Simulation summary

1. tetragonal SiZr2 (space group I4/mcm): r2SCAN maximum phonon frequency 340 1/cm, mean vibrational frequency 212 1/cm, Debye temperature from the first moment of the phonon density of states 407 K, width of the largest phonon bandgap 43 1/cm, zero-point energy 39.4 meV/atom, specific isochoric heat capacity c_v at T = 298 K 0.323 J/(g K)
2. rhombohedral CGeTa2 (space group R3m): r2SCAN ΔH_f -0.50 eV atom⁻¹
3. chalcopyrite AlCuS2: r2SCAN with independent particles and HSE06's gap Abbe number 17.3, polarization-dependent absorption edge shift 0.18 eV, IPA optical dielectric constant 5.52
4. Rb2PuI4Cl2 (space group P-1): r2SCAN+rVV10 magnitude of the Pu spin magnetic moment with spin-orbit coupling 3.81 μ_B
5. VPd4Au3 (space group Fmmm), -1% biaxial strain in the (001) plane: PET-OMat-S (machine-learned potential) volume per atom 15.9 A^3/atom
6. AgCu2PSe4 (space group I-42m), (100) surface, 14.3 Å film: N12-SX calculated electronic band gap 1.79 eV
7. tetragonal Ba3Hf2O7 (space group I4/mmm), (112) face, terminated by Ba (out of BaO), with O (out of BaO) and 2 O beneath: r2SCAN occupied surface-state energy referenced to the valence band top 0.13 eV, offset of the empty surface band minimum below the bulk CBM 0.78 eV, half the trace of the surface stress tensor (tensile positive) 1.1 N/m
8. Ba4P2O (space group Cmce), (010) surface, ending in Ba over P, from the bulk band edges: HSE06 CBM depth below vacuum 1.77 eV
9. amorphous In17Te75Se8 (at.%): r2SCAN+rVV10 (remark: a learned potential made the glass) mass density (ρ) 5.67 g/cc
10. tetragonal AgNbO4Rb2 (space group I-4): r2SCAN+SOC spin-splitting energy ΔE (VB) 3 meV, SOC-induced conduction-band spin splitting 0.00 meV
11. cubic Ga6La2Ni (space group Fm-3m), (111) face, 10.2 Å slab: BEEF-vdW mean density of states in a window of roughly ±0.2 eV centred on E_F 0.577 states/eV per atom
12. rhombohedral Cu3Mg2Zn (space group R-3m): r2SCAN interband part of Im ε(ω) at a photon energy of 0.5 eV 59, interband part of Im ε(ω) at a photon energy of 0.75 eV 38, interband part of Im ε(ω) at a photon energy of 1 eV 19, interband part of Im ε(ω) at a photon energy of 1.25 eV 22, interband part of Im ε(ω) at a photon energy of 1.5 eV 20, interband part of Im ε(ω) at a photon energy of 2 eV 10